First-principles data

monoclinic Cl3La3O7Si2 (space group P21) by DFT (r2SCAN) → ε∞ 3.59, phonon contribution to the static permittivity 10.1, n 1.90, optical birefringence 0.030, reflectance R (hν < Eg) 0.096, electronic polarizability volume 27.2 Å³ per formula unit
hexagonal CuSbSr (space group P63/mmc), temp. 300 K by r2SCAN+rVV10 → lattice thermal conductivity (kL) 5.2 W/mK, lattice thermal conductivity κl in the absence of isotopic disorder 5.2 W/mK, κL at 100 nm grain size 3.6 W/mK, lattice contribution to the thermal diffusivity 3.3 mm²/s, ρc_v 1.57 MJ/(m³ K), heat-capacity-weighted anharmonic linewidth (% of frequency) 1.0